cubic Cd$_{3}$ZnTe$_{4}$ [P-43m] was studied in r2SCAN meta-GGA, where its unit cell volume equals 265.5 Å³, its number of formula units Z equals 1 and its volume per atom equals 33.19 Å³. Within DFT (PBE), rhombohedral Sm$_{3}$Tl$_{4}$ [R-3] is found to have a unit cell volume (hexagonal axes, 42 atoms) of 1204 Å³. Within r2SCAN meta-GGA, orthorhombic ZrS$_{2}$ [Pca2$_{1}$] is found to have a unit cell volume (12 atoms) of 242.8 Å³. trigonal K$_{2}$Ca$_{2}$Si$_{2}$O$_{7}$ [P-31m] was studied in r²SCAN+rVV10, where its unit cell volume equals 172.8 Å³, its number of formula units Z equals 1 and its volume per atom equals 13.29 Å³. monoclinic Cs$_{2}$Cu$_{3}$Se$_{3}$ [Cm] was studied in r²SCAN+rVV10, where its unit cell volume (16 atoms) equals 459.5 Å³. hexagonal TiHfSi [P6$_{3}$/mmc] was studied in WC, where its unit cell volume (6 atoms) equals 98.36 Å³. Within r2SCAN meta-GGA, orthorhombic NiSe$_{2}$ is found to have a unit cell volume (Z = 2) of 112.0 Å³. Ti6V6Cr2Cu [Fmmm] was studied in MACE-MPA-0 (machine-learned potential), where its unit cell volume equals 854.0 Å³, its number of formula units Z equals 4 and its volume per atom equals 14.23 Å³. CaFe2S4 [I422] was studied in r2SCAN meta-GGA, where its unit cell volume (14 atoms) equals 298.3 Å³. Within DFT (PBEsol), hexagonal NaScTe$_{2}$ [P6$_{3}$/mmc] is found to have a unit cell volume of 227.7 Å³ and a number of formula units Z of 2. Within r²SCAN+rVV10, orthorhombic Th$_{2}$Se$_{3}$ [Pnma] is found to have a unit cell volume of 522.6 Å³, a number of atoms in the cell of 20 and a volume per atom of 26.13 Å³. rhombohedral InScO$_{3}$ [R-3c] was studied in r²SCAN+D3(BJ), where its unit cell volume (hexagonal axes, Z = 6) equals 366.0 Å³ and its volume per atom equals 12.20 Å³.